ScNbMoGa in P4mm, -0.5% biaxial strain in the (110) plane
functional: PBEsol+DMFT
Sommerfeld constant: 6.956 mJ/(mol K²)

V2CSb in P6_3/mmc, hexagonal, (0001) biaxial strain, ε = +3%
functional: PBEsol+DMFT
Sommerfeld constant: 13.440 mJ/(mol K²)

HfMo3CN3 in Amm2, orthorhombic
functional: PBEsol+DMFT
Sommerfeld constant: 9.560 mJ/(mol K²)

B19 MoIr in Pmma, orthorhombic
functional: PBEsol+DMFT
remark: doubtful: differences from other cells or methods may come from unequal k-meshes, smearings or other settings
Sommerfeld constant: 3.374 mJ/(mol K²)

TaV2C2 in Immm
functional: PBEsol+DMFT
Sommerfeld constant: 6.560 mJ/(mol K²)

Os4Rh5 in I4/mmm, tetragonal
functional: PBEsol+DMFT
Sommerfeld constant: 21.096 mJ/(mol K²)

CoNi4 in I4/m
functional: PBEsol+DMFT
Sommerfeld constant: 136.80 mJ/(mol K²)

Al4Fe2IrRh in P4/mmm, tetragonal, in the Ti4Fe2IrRh lattice
functional: PBEsol+DMFT
Sommerfeld constant: 25.944 mJ/(mol K²)